Calculations on LiAlHf2O6 (space group No. 123) with SevenNet-0 (machine-learned potential) yield a unit cell volume of 131.0 Å³ and a number of atoms in the cell of 10.
Calculations on CrMn2Co (space group No. 123) with MACE-MPA-0 (machine-learned potential) yield a cell volume of 48.79 Å³ and a number of formula units Z of 1.
With r2SCAN+D4, we obtain for Bi4Cd2O7I2 (space group No. 4) a unit cell volume of 619.5 Å³, a number of atoms in the cell of 30 and a volume per atom of 20.65 Å³.
Calculations on GeO (germanium monoxide) (space group No. 198) with CHGNet 0.3.0 (machine-learned potential) yield a conventional cell volume of 130.7 Å³ and a number of formula units Z of 4.
Calculations on KSc20As16Te8 (space group No. 164) with r2SCAN yield a cell volume (Z = 1) of 1143 Å³.
With vdW-DF2, we obtain for CeCoIn5 (space group No. 123) a volume of the conventional unit cell of 181.2 Å³ and a number of atoms in the cell of 7.
With PBEsol, we obtain for CsHF2 (space group C2/m) a volume of the unit cell (8 atoms) of 183.2 Å³ and a volume per atom of 22.90 Å³.
With LAK, we obtain for In3GaAl2Sb5P (space group No. 8) a volume of the unit cell of 769.0 Å³ and a number of atoms in the cell of 24.
With PBEsol, we obtain for PmLuO3 (space group No. 8) a cell volume V (30 atoms) of 417.9 Å³.
Calculations on CsPbO(CO3) (space group No. 1) with r2SCAN+rVV10 yield a unit cell volume (Z = 2) of 238.6 Å³.
Calculations on Tl2OsBr6 (space group Fm-3m) with LDA yield a volume of the conventional unit cell of 965.0 Å³ and a number of formula units Z of 4.
With Stillinger-Weber (force field), we obtain for HgCd4Se4Te (space group Imm2) a volume of the conventional unit cell of 579.3 Å³ and a number of atoms in the cell of 20.
With r2SCAN+D3(BJ), we obtain for NaBiSSe (space group No. 160) a unit cell volume (hexagonal axes, 12 atoms) of 297.4 Å³.
Calculations on Hf2TiTe6 (space group No. 148) with optB88-vdW yield a conventional cell volume (hexagonal axes) of 830.3 Å³ and a number of atoms in the cell of 27.
With r2SCAN+U+rVV10, we obtain for TiCl3 (space group C2/m) a unit-cell volume of 378.1 Å³ and a number of atoms in the cell of 16.
Calculations on YSc2N3 (space group No. 71) with PBEsol yield a cell volume of 147.0 Å³, a number of atoms in the cell of 12 and a volume per atom of 12.25 Å³.